Computed values

* W3Mo in P4/mmm: r²SCAN vibrational free energy F_vib at T = 50 K 32 meV/atom, vibrational free energy F_vib at T = 100 K 29 meV/atom, vibrational free energy F_vib at T = 200 K 13 meV/atom, vibrational free energy F_vib at T = 298 K -15 meV/atom, vibrational free energy F_vib at T = 600 K -142 meV/atom, vibrational free energy F_vib at T = 1000 K -369 meV/atom
* TbMoO4Cl in C2/m: r²SCAN vibrational free energy F_vib at T = 50 K 61 meV/atom, vibrational free energy F_vib at T = 100 K 59 meV/atom, vibrational free energy F_vib at T = 200 K 45 meV/atom, vibrational free energy F_vib at T = 298 K 23 meV/atom, vibrational free energy F_vib at T = 600 K -81 meV/atom, vibrational free energy F_vib at T = 1000 K -275 meV/atom
* BaCuSi2P3 in P21/m: r²SCAN vibrational free energy F_vib at T = 50 K 44 meV/atom, vibrational free energy F_vib at T = 100 K 40 meV/atom, vibrational free energy F_vib at T = 200 K 24 meV/atom, vibrational free energy F_vib at T = 298 K -2 meV/atom, vibrational free energy F_vib at T = 600 K -120 meV/atom, vibrational free energy F_vib at T = 1000 K -336 meV/atom
* zirconia in Pca21: r²SCAN vibrational free energy F_vib at T = 50 K 69 meV/atom, vibrational free energy F_vib at T = 100 K 68 meV/atom, vibrational free energy F_vib at T = 200 K 61 meV/atom, vibrational free energy F_vib at T = 298 K 47 meV/atom, vibrational free energy F_vib at T = 600 K -31 meV/atom, vibrational free energy F_vib at T = 1000 K -191 meV/atom
* Al5As2PSe3 in Pmm2: r²SCAN vibrational free energy F_vib at T = 50 K 44 meV/atom, vibrational free energy F_vib at T = 100 K 41 meV/atom, vibrational free energy F_vib at T = 200 K 26 meV/atom, vibrational free energy F_vib at T = 298 K 2 meV/atom, vibrational free energy F_vib at T = 600 K -113 meV/atom, vibrational free energy F_vib at T = 1000 K -323 meV/atom
* Ag2PdF5 in C2/c: r²SCAN vibrational free energy F_vib at T = 50 K 39 meV/atom, vibrational free energy F_vib at T = 100 K 34 meV/atom, vibrational free energy F_vib at T = 200 K 15 meV/atom, vibrational free energy F_vib at T = 298 K -14 meV/atom, vibrational free energy F_vib at T = 600 K -144 meV/atom, vibrational free energy F_vib at T = 1000 K -375 meV/atom
* zircon-type ScVO4 in I41/amd: r²SCAN vibrational free energy F_vib at T = 50 K 74 meV/atom, vibrational free energy F_vib at T = 100 K 73 meV/atom, vibrational free energy F_vib at T = 200 K 65 meV/atom, vibrational free energy F_vib at T = 298 K 49 meV/atom, vibrational free energy F_vib at T = 600 K -32 meV/atom, vibrational free energy F_vib at T = 1000 K -195 meV/atom
* Sr2Ca2Sb2O in I4/mmm: r2SCAN+rVV10 vibrational free energy F_vib at T = 50 K 29 meV/atom, vibrational free energy F_vib at T = 100 K 24 meV/atom, vibrational free energy F_vib at T = 200 K 3 meV/atom, vibrational free energy F_vib at T = 298 K -29 meV/atom, vibrational free energy F_vib at T = 600 K -170 meV/atom, vibrational free energy F_vib at T = 1000 K -417 meV/atom